Computed values

BaSb$_2$B$_4$O$_{12}$ (C2/c); r2SCAN; volume of the conventional unit cell (Z = 4) 897.6 Å³
Ba-Sr-Ca compound Ba$_6$Sr$_8$Ca (R$\bar{3}$); r2SCAN; volume of the conventional unit cell (hexagonal axes) 2688 Å³; number of formula units Z 3